At the r2SCAN+rVV10 with HSE06 band edges level, delafossite PtCoO2(0001) deposited on hexagonal BN(0001) (remark: this method failed a lab check: a barrier's change between two metals on one substrate) shows a Φ_Bn of 2.41 eV and a Φ_Bp of 3.11 eV.

At the r2SCAN with HSE06 band edges level, WSi2 on Ge(110) shows a Φ_Bn of 0.566 eV and a Φ_Bp of 0.0868 eV.

At the r2SCAN+rVV10 with HSE06 band edges level, B2 NdCd(100) deposited on cubic BaO(100), lattice match 2 (remark: this method failed a lab check: a barrier's change between two metals on one substrate; 4f levels left out) shows a Φ_Bn of 0.226 eV and a Φ_Bp of 3.00 eV.

At the r2SCAN+rVV10 with HSE06 band edges level, CsCl-type TbMg(100) deposited on cubic CdF2(111), lattice match 3 (remark: this method failed a lab check: a barrier's change between two metals on one substrate; 4f levels left out) shows a Φ_Bn of 0.0124 eV and a Φ_Bp of 5.21 eV.

According to r2SCAN+rVV10 with HSE06 band edges, P6/mmm MgB2(10-11) on Fm-3m NiO(100), fit 2 (remark: this method failed a lab check: a barrier's change between two metals on one substrate) has a Φ_Bn of 2.23 eV and a Φ_Bp of 2.40 eV.

According to r2SCAN+rVV10 with HSE06 band edges, P-31m Ta2N(11-2-1) on I-42d AgAlTe2(110) (remark: this method failed a lab check: a barrier's change between two metals on one substrate) has a Φ_Bn of 0.68 eV and a Φ_Bp of 1.28 eV.

At the r2SCAN+rVV10 with HSE06 band edges level, the Ta(110)/C(110) (diamond structure) interface shows a Φ_Bn of 4.19 eV.

According to r2SCAN+rVV10 with HSE06 band edges, Pm-3m HfRu(100) on P63mc ZnO(10-10) (remark: this method failed a lab check: a barrier's change between two metals on one substrate) has a Φ_Bn of -0.217 eV and a Φ_Bp of 2.74 eV.

At the r2SCAN+rVV10 with HSE06 band edges level, monoclinic NbTe2(20-1) deposited on cubic Si(111) (remark: this method failed a lab check: a barrier's change between two metals on one substrate) shows a Φ_Bn of 0.02 eV and a Φ_Bp of 1.10 eV.

According to r2SCAN+rVV10 with HSE06 band edges, cubic MgAg(100) deposited on tetragonal Cu2WS4(001) (remark: this method failed a lab check: a barrier's change between two metals on one substrate) has a Φ_Bn of 0.490 eV and a Φ_Bp of 1.81 eV.

According to r2SCAN with HSE06 band edges, the Ge(100)–Pt interface has a Φ_Bn of 0.597 eV and a Φ_Bp of 0.0561 eV. Experiment gives Pt on Ge a Schottky barrier for electrons of 0.57 eV (single crystal, (100) face, n-type, sputtered Pt, ideality factor 1.08, I-V).

At the r2SCAN with hybrid band edges level, amorphous Si0.9La0.1O1.67N0.19 deposited on GaN (remark: a learned potential made the glass; this method failed a lab check: barrier for electrons) shows an electron barrier height of 3.632 eV.

At the r2SCAN+rVV10 with HSE06 band edges level, 3C-Ag(111) deposited on rhombohedral Ba3Nb2O8(0001) (remark: this method failed a lab check: a barrier's change between two metals on one substrate) shows a Φ_Bn of 3.77 eV and a Φ_Bp of 2.42 eV.

According to r2SCAN+rVV10 with HSE06 band edges, B35 CoSn(0001) deposited on palmierite-type Ba3V2O8(0001) (remark: this method failed a lab check: a barrier's change between two metals on one substrate) has a Φ_Bn of 2.03 eV and a Φ_Bp of 3.31 eV.

According to r2SCAN with HSE06 band edges, ZrPt3 on AlAs(001) (remark: this method failed its lab check) has a Φ_Bn of 0.95 eV and a Φ_Bp of 1.04 eV.

At the r2SCAN+rVV10 with HSE06 band edges level, cubic Ba3SnO(100) deposited on antiferroelectric PbZrO3(001) (remark: this method failed a lab check: a barrier's change between two metals on one substrate) shows a Φ_Bn of 0.12 eV and a Φ_Bp of 3.41 eV.